Simulation summary

[HSE06 with spin–orbit coupling] gallium vanadate (C2/m, monoclinic), electron transport: S (300 K, doping 1e+18 cm⁻³) = -790 μV K⁻¹, S (300 K, doping 1e+19 cm⁻³) = -592 μV K⁻¹, S (300 K, doping 1e+20 cm⁻³) = -394 μV K⁻¹, S (300 K, doping 1e+21 cm⁻³) = -199 μV K⁻¹
[r2SCAN with spin–orbit coupling] MgTe2Zn (Pmn21, orthorhombic), hole carriers: S (300 K, doping 1e+18 cm⁻³) = 483 μV K⁻¹, S (300 K, doping 1e+19 cm⁻³) = 292 μV K⁻¹, S (300 K, doping 1e+20 cm⁻³) = 130 μV K⁻¹, S (300 K, doping 1e+21 cm⁻³) = 34 μV K⁻¹
[r2SCAN with spin–orbit coupling] AgCaP (P-62m, hexagonal), electron transport (remark: The undoped crystal's own electrons and holes change the coefficient by 10 μV/K or more up to 10¹⁸ per cm³ at 300 K, up to 10¹⁹ at 600 K and up to 10¹⁹ at 900 K, and the second set's often at heavier doping and lower temperature too. Those values, of which some even have their sign reversed, hang on the gap, and on giving electrons and holes the same relaxation time. r2SCAN usually makes a gap too narrow. HSE06 gives these bands a gap of 0.18 eV): S (300 K, doping 1e+18 cm⁻³) = -26 μV K⁻¹, S (300 K, doping 1e+19 cm⁻³) = -50 μV K⁻¹, S (300 K, doping 1e+20 cm⁻³) = -23 μV K⁻¹
[r2SCAN with spin–orbit coupling] Ba2F5O8Si2Y3 (Pba2, orthorhombic), electron transport: S (300 K, doping 1e+18 cm⁻³) = -422 μV K⁻¹, S (300 K, doping 1e+19 cm⁻³) = -230 μV K⁻¹, S (300 K, doping 1e+20 cm⁻³) = -79 μV K⁻¹
[HSE06 with spin–orbit coupling] α-lanthanum sesquisulfide, electron transport: S (300 K, doping 1e+18 cm⁻³) = -388 μV K⁻¹, S (300 K, doping 1e+19 cm⁻³) = -198 μV K⁻¹, S (300 K, doping 1e+20 cm⁻³) = -62 μV K⁻¹
[r2SCAN with spin–orbit coupling] Na5NpO6 (C2/m, monoclinic), electron transport (remark: The undoped crystal's own electrons and holes change the coefficient by 10 μV/K or more up to 10¹⁹ per cm³ at 600 K and up to 10²⁰ at 900 K, and the second set's often at heavier doping and lower temperature too. Those values, of which some even have their sign reversed, hang on the gap, and on giving electrons and holes the same relaxation time. r2SCAN usually makes a gap too narrow. HSE06 gives these bands a gap of 2.94 eV; The electrons are so heavy that they may hop rather than move in bands, which the calculation assumes): S (300 K, doping 1e+18 cm⁻³) = -820 μV K⁻¹, S (300 K, doping 1e+19 cm⁻³) = -622 μV K⁻¹, S (300 K, doping 1e+20 cm⁻³) = -423 μV K⁻¹, S (300 K, doping 1e+21 cm⁻³) = -218 μV K⁻¹
[r2SCAN with spin–orbit coupling] SrBiO2Cl (Cmcm), electrons: S (300 K, doping 1e+18 cm⁻³) = -620 μV K⁻¹, S (300 K, doping 1e+19 cm⁻³) = -423 μV K⁻¹, S (300 K, doping 1e+20 cm⁻³) = -236 μV K⁻¹, S (300 K, doping 1e+21 cm⁻³) = -73 μV K⁻¹
[HSE06 with spin–orbit coupling] NbO4Sb (Pna21, orthorhombic), hole carriers: S (300 K, doping 1e+18 cm⁻³) = 671 μV K⁻¹, S (300 K, doping 1e+19 cm⁻³) = 473 μV K⁻¹, S (300 K, doping 1e+20 cm⁻³) = 275 μV K⁻¹, S (300 K, doping 1e+21 cm⁻³) = 86 μV K⁻¹
[r2SCAN with spin–orbit coupling] NaSn(C2O4)F·H2O (P-1, triclinic), hole carriers: S (300 K, doping 1e+18 cm⁻³) = 622 μV K⁻¹, S (300 K, doping 1e+19 cm⁻³) = 424 μV K⁻¹, S (300 K, doping 1e+20 cm⁻³) = 232 μV K⁻¹, S (300 K, doping 1e+21 cm⁻³) = 68 μV K⁻¹
[HSE06 with spin–orbit coupling] palladium bromide (C2/c, monoclinic), electron transport: S (300 K, doping 1e+18 cm⁻³) = -531 μV K⁻¹, S (300 K, doping 1e+19 cm⁻³) = -334 μV K⁻¹, S (300 K, doping 1e+20 cm⁻³) = -155 μV K⁻¹, S (300 K, doping 1e+21 cm⁻³) = -56 μV K⁻¹
[r2SCAN with spin–orbit coupling] NbO8RhSr4 (Cmmm, orthorhombic), hole carriers: S (300 K, doping 1e+18 cm⁻³) = 650 μV K⁻¹, S (300 K, doping 1e+19 cm⁻³) = 452 μV K⁻¹, S (300 K, doping 1e+20 cm⁻³) = 255 μV K⁻¹, S (300 K, doping 1e+21 cm⁻³) = 84 μV K⁻¹
[r2SCAN with spin–orbit coupling] Mg2N4WZn (I-42m, tetragonal), electron transport: S (300 K, doping 1e+18 cm⁻³) = -471 μV K⁻¹, S (300 K, doping 1e+19 cm⁻³) = -275 μV K⁻¹, S (300 K, doping 1e+20 cm⁻³) = -103 μV K⁻¹, S (300 K, doping 1e+21 cm⁻³) = -24 μV K⁻¹
[HSE06 with spin–orbit coupling] Ag3Ga3Se8Si (P-4, tetragonal), hole carriers: S (300 K, doping 1e+18 cm⁻³) = 589 μV K⁻¹, S (300 K, doping 1e+19 cm⁻³) = 393 μV K⁻¹, S (300 K, doping 1e+20 cm⁻³) = 211 μV K⁻¹, S (300 K, doping 1e+21 cm⁻³) = 61 μV K⁻¹
[r2SCAN with spin–orbit coupling] CaTa2O6 (Pnma), electrons: S (300 K, doping 1e+18 cm⁻³) = -597 μV K⁻¹, S (300 K, doping 1e+19 cm⁻³) = -399 μV K⁻¹, S (300 K, doping 1e+20 cm⁻³) = -211 μV K⁻¹, S (300 K, doping 1e+21 cm⁻³) = -78 μV K⁻¹
[HSE06 with spin–orbit coupling] calcium stannate (Imma, orthorhombic), hole carriers: S (300 K, doping 1e+18 cm⁻³) = 630 μV K⁻¹, S (300 K, doping 1e+19 cm⁻³) = 434 μV K⁻¹, S (300 K, doping 1e+20 cm⁻³) = 250 μV K⁻¹, S (300 K, doping 1e+21 cm⁻³) = 143 μV K⁻¹
[r2SCAN with spin–orbit coupling] AlCoMnTa (F-43m, cubic), electron transport (remark: The undoped crystal's own electrons and holes change the coefficient by 10 μV/K or more up to 10¹⁹ per cm³ at 600 K and up to 10²⁰ at 900 K, and the second set's often at heavier doping and lower temperature too. Those values, of which some even have their sign reversed, hang on the gap, and on giving electrons and holes the same relaxation time. HSE06 gives these bands a gap of 1.33 eV): S (300 K, doping 1e+18 cm⁻³) = -670 μV K⁻¹, S (300 K, doping 1e+19 cm⁻³) = -475 μV K⁻¹, S (300 K, doping 1e+20 cm⁻³) = -291 μV K⁻¹, S (300 K, doping 1e+21 cm⁻³) = -167 μV K⁻¹